DFT results

CrLa2S6Sc (space group P21/c, monoclinic), T/K = 600; DFT (r2SCAN); cubic forces at classical thermal displacements percent of harmonic: 24; four phonon percent of heat carrying phonons scattering: 11; tunnelling percent of conductivity: 24